DFT-LDA run on Fe3Ge (Pm-3m, #221), palladium replacing germanium, substituted fraction x = 1/8 finished: density of electronic states g(E) within roughly 0.4 eV on either side of the Fermi level = 0.876 states/eV per atom, DOS spin polarization near EF = -46.47 %, largest local magnetic moment (spin contribution) = 2.252 Bohr magnetons
r²SCAN run on Pd9FeTi2 (P4/mmm, #123) finished: density of electronic states g(E) within roughly 0.4 eV on either side of the Fermi level = 0.466 states/eV per atom, DOS spin polarization near EF = -18.34 %, Voigt–Reuss–Hill shear modulus = 84.71 GPa, Hill Young's modulus EH = 221.6 GPa, single-crystal elastic constant C11 = 269.6 GPa, single-crystal elastic constant C12 = 154.6 GPa
rev-vdW-DF2 run on Mo2TiS8 (C2/m, #12), lattice fixed to that of ZrMo2S8 finished: density of electronic states g(E) within roughly 0.4 eV on either side of the Fermi level = 0.373 states/eV per atom
LAK run on V2AlC MAX phase (P63/mmc), Si substituting for C, 1 in 8 finished: density of electronic states g(E) within roughly 0.4 eV on either side of the Fermi level = 0.576 states/eV per atom
HSE run on Co6HfTiNbSi6 (Fmm2) finished: density of electronic states g(E) within roughly 0.4 eV on either side of the Fermi level = 0.312 states/eV per atom
r²SCAN run on Pt2Si3 (P-4c2, #116) finished: density of electronic states g(E) within roughly 0.4 eV on either side of the Fermi level = 0.364 states/eV per atom
MS-PBEl run on Sc8BiSbSe6 (Cmmm) finished: density of electronic states g(E) within roughly 0.4 eV on either side of the Fermi level = 0.526 states/eV per atom
MS-PBEl run on Al6Cu3Ru (P3m1, #156), neutral missing copper atom (site 3 of 3), 30-atom host supercell finished: density of electronic states g(E) within roughly 0.4 eV on either side of the Fermi level = 0.249 states/eV per atom
GGA-PBEsol run on In4Pt4Co4Zr3Hf (P-43m, #215), parallel (FM) spin order finished: density of electronic states g(E) within roughly 0.4 eV on either side of the Fermi level = 0.686 states/eV per atom, DOS spin polarization near EF = -19.43 %, largest local magnetic moment (spin contribution) = 1.180 Bohr magnetons
r²SCAN run on Mo6Nb4TiZr (C2/m, #12) finished: density of electronic states g(E) within roughly 0.4 eV on either side of the Fermi level = 0.968 states/eV per atom
vdW-DF-C09 run on Ni5Co2Fe5 (C2/m, #12) finished: density of electronic states g(E) within roughly 0.4 eV on either side of the Fermi level = 1.000 states/eV per atom, DOS spin polarization near EF = -40.96 %, largest local magnetic moment (spin contribution) = 2.577 Bohr magnetons
r2SCAN+SOC run on Ga4Pt5Ba2 (Fmmm, #69), neutral missing platinum atom (site 1 of 3), 33-atom host supercell finished: density of electronic states g(E) within roughly 0.4 eV on either side of the Fermi level = 0.384 states/eV per atom
LDA+SOC run on Ir3Fe (P4/mmm, #123), +3.6% equibiaxial strain in (110) finished: density of electronic states g(E) within roughly 0.4 eV on either side of the Fermi level = 1.200 states/eV per atom, largest local magnetic moment (spin contribution) = 2.198 Bohr magnetons, maximum on-site orbital magnetic moment (absolute value) = 0.118 Bohr magnetons
GGA-PBEsol run on Ga2Co3Mn (P-3m1, #164) finished: density of electronic states g(E) within roughly 0.4 eV on either side of the Fermi level = 0.666 states/eV per atom, DOS spin polarization near EF = 40.51 %, largest local magnetic moment (spin contribution) = 2.695 Bohr magnetons
GGA-PBEsol run on ZnCo4Ti3 (R-3m, #166) finished: density of electronic states g(E) within roughly 0.4 eV on either side of the Fermi level = 0.756 states/eV per atom, DOS spin polarization near EF = 23.69 %, largest local magnetic moment (spin contribution) = 0.603 Bohr magnetons
HSE run on Ti3Co5B2 (P4/mbm), neutral C interstitial, 40-atom cell finished: density of electronic states g(E) within roughly 0.4 eV on either side of the Fermi level = 0.266 states/eV per atom
r2SCAN+rVV10 run on NiCoIr6 (C2/m, #12), neutral missing iridium atom (next to 3 Co, 8 Ir and 1 Ni), 32-atom host supercell finished: density of electronic states g(E) within roughly 0.4 eV on either side of the Fermi level = 0.986 states/eV per atom, DOS spin polarization near EF = -14.17 %, total magnetic moment per cell = 15.07 Bohr magnetons, largest local magnetic moment (spin contribution) = 2.101 Bohr magnetons
r2SCAN-L run on Pd5ScAs (P4/mmm, #123) finished: density of electronic states g(E) within roughly 0.4 eV on either side of the Fermi level = 0.260 states/eV per atom
TASK run on HfTiPd6 (P4/mmm), 1 + 1 superlattice finished: density of electronic states g(E) within roughly 0.4 eV on either side of the Fermi level = 0.636 states/eV per atom
SG4 run on GaCu2LaGe (I4mm, #107), zinc replacing gallium, substituted fraction x = 1/5 finished: density of electronic states g(E) within roughly 0.4 eV on either side of the Fermi level = 0.407 states/eV per atom
r²SCAN run on Sr2Pd4GeBi3 (P-4m2), neutral Sr vacancy, 30-atom cell finished: density of electronic states g(E) within roughly 0.4 eV on either side of the Fermi level = 0.495 states/eV per atom
HSE12s run on Co17La2 (R-3m, #166) finished: density of electronic states g(E) within roughly 0.4 eV on either side of the Fermi level = 0.293 states/eV per atom, DOS spin polarization near EF = -32.19 %, largest local magnetic moment (spin contribution) = 2.227 Bohr magnetons
HISS run on In3AgTi4 (Fmmm, #69), zinc replacing indium (next to 4 Ag and 8 Ti), substituted fraction x = 1/12 finished: density of electronic states g(E) within roughly 0.4 eV on either side of the Fermi level = 0.627 states/eV per atom
HSE run on WTaCo8Al2 (P3m1) finished: density of electronic states g(E) within roughly 0.4 eV on either side of the Fermi level = 0.468 states/eV per atom, DOS spin polarization near EF = -14.11 %, largest local magnetic moment (spin contribution) = 1.982 Bohr magnetons
SG4 run on Al9Co2Sr (P6/mmm, #191) finished: density of electronic states g(E) within roughly 0.4 eV on either side of the Fermi level = 0.215 states/eV per atom
GGA-PBEsol run on RhIrMn3Se8 (Cm, #8) (remark: not the ground state) finished: density of electronic states g(E) within roughly 0.4 eV on either side of the Fermi level = 0.459 states/eV per atom, DOS spin polarization near EF = -8.41 %, largest local magnetic moment (spin contribution) = 4.158 Bohr magnetons
MS-PBEl run on Nb5V (C2/m) finished: density of electronic states g(E) within roughly 0.4 eV on either side of the Fermi level = 1.416 states/eV per atom
SOGGA run on SnLa5Ge2 (Fmmm, #69), neutral missing lanthanum atom (14-fold site), 32-atom host supercell finished: density of electronic states g(E) within roughly 0.4 eV on either side of the Fermi level = 1.081 states/eV per atom
r²SCAN run on Cd3Sn3S2Te4 (Pm, #6), lattice fixed to that of Sn3Ge3S2Te4 finished: density of electronic states g(E) within roughly 0.4 eV on either side of the Fermi level = 0.168 states/eV per atom
SOGGA run on Ni4Ir2NbTa5 (I4/mmm, #139) finished: density of electronic states g(E) within roughly 0.4 eV on either side of the Fermi level = 0.894 states/eV per atom, excess enthalpy over a mechanical mixture of P4/mmm Nb3IrNi2 and P4/mmm Ta3IrNi2 = -2.171 meV/atom
r2SCAN+SOC run on Mg3Ir4Si (Fmmm, #69) finished: density of electronic states g(E) within roughly 0.4 eV on either side of the Fermi level = 0.405 states/eV per atom
HISS run on Au3F8 (P2_1/c, #14) finished: density of electronic states g(E) within roughly 0.4 eV on either side of the Fermi level = 0.255 states/eV per atom